## orthorhombic Ag₄Si₂TeSSe₄ (#26), (2,2) superlattice
HSE results
mean interatomic distance between tellurium and its 4 nearest neighbouring atoms: 2.653 Å